## Cr<sub>2</sub>Ru<sub>3</sub>Ir<sub>3</sub> [Pm]
r2SCAN results
DOS at the Fermi level: 0.71 per eV per atom

## PdPtAuSn [I-4m2]
r2SCAN results
DOS at the Fermi level: 0.52 per eV per atom

## Fe<sub>3</sub>Ni<sub>3</sub>Ir<sub>2</sub> [Immm]
r2SCAN results
DOS at the Fermi level: 0.92 per eV per atom

## La<sub>6</sub>AgAl<sub>5</sub> [Cmmm]
r2SCAN results
DOS at the Fermi level: 0.83 per eV per atom

## mitrofanovite Pt3Te4 [R-3m]
r2SCAN+rVV10 results
DOS at the Fermi level: 0.29 per eV per atom

## La<sub>2</sub>Ru<sub>2</sub>Ge [C2/c]
r2SCAN results
DOS at the Fermi level: 0.35 per eV per atom

## CaPd5Bi2 [Immm]
r2SCAN results
DOS at the Fermi level: 0.47 per eV per atom

## ThRhAl [P-62m]
r2SCAN results
DOS at the Fermi level: 0.55 per eV per atom

## Y<sub>3</sub>Ir<sub>2</sub>Ga<sub>9</sub> [Immm]
r2SCAN results
DOS at the Fermi level: 0.25 per eV per atom

## MgIr<sub>2</sub>Si<sub>2</sub> [P4/nmm]
r2SCAN results
DOS at the Fermi level: 0.26 per eV per atom

## Sr<sub>2</sub>Pt<sub>3</sub>Al<sub>8</sub> [P4<sub>2</sub>/nmc]
r2SCAN results
DOS at the Fermi level: 0.24 per eV per atom

## Nb<sub>2</sub>Se<sub>3</sub> [P2<sub>1</sub>/m]
r2SCAN+rVV10 results
DOS at the Fermi level: 0.35 per eV per atom